Q: What does DFT (PBEsol) give for TaVGe2Si2 (Cm)?
A: The unit cell volume is 171.9 Å³, the number of atoms in the cell is 12 and the volume per atom is 14.33 Å³.

Q: What does r2SCAN meta-GGA give for Sc2OsGa (Fm-3m)?
A: The unit cell volume (Z = 4) is 277.1 Å³.

Task: estimate the DFT-LDA result for epsilon-InSe (P-6m2).
Answer: unit cell volume 223.1 Å³, number of atoms in the cell 8 and volume per atom 27.89 Å³

Q: What does DFT (PBEsol) give for GaAl6Sb3As4 (C2/m)?
A: The unit cell volume is 567.7 Å³ and the number of formula units Z is 2.

Q: What does DFT-LDA give for face-centered cubic Ir?
A: The unit cell volume is 55.38 Å³, the number of atoms in the cell is 4 and the volume per atom is 13.85 Å³.

Q: What does PET-OMAD-S (machine-learned potential) give for VMo (Pm-3m)?
A: The unit cell volume is 27.99 Å³ and the number of formula units Z is 1.

Q: What does DFT (PBE) give for Na2YTe2F (Cmmm)?
A: The unit cell volume (Z = 2) is 347.8 Å³ and the volume per atom is 28.99 Å³.

Q: What does r2SCAN meta-GGA give for Zr3O (P63/mcm, hexagonal)?
A: The unit cell volume (Z = 2) is 146.6 Å³ and the volume per atom is 18.32 Å³.

Task: estimate the DFT (PBEsol) result for TaCu2 (P6/mmm, hexagonal).
Answer: unit cell volume 39.97 Å³ and number of formula units Z 1

Task: estimate the PBEsol+D3 result for SnGeTeS3 (P1) (remark: doubtful: it relaxed to a cell whose proportions differ from the given one's by over 8%).
Answer: unit cell volume 158.7 Å³ and number of atoms in the cell 6

Task: estimate the r2SCAN meta-GGA result for Ti6MnCu4Cd2 (I4/mmm, tetragonal).
Answer: unit cell volume 393.4 Å³ and number of formula units Z 2

Q: What does DFT (PBEsol) give for ilmenite-type ZnSnO3?
A: The unit cell volume (hexagonal axes) is 342.8 Å³, the number of formula units Z is 6 and the volume per atom is 11.43 Å³.